At the PBEsol+DMFT level, VNb₂ [No. 139] shows a Sommerfeld constant of 13.830 mJ/(mol K²).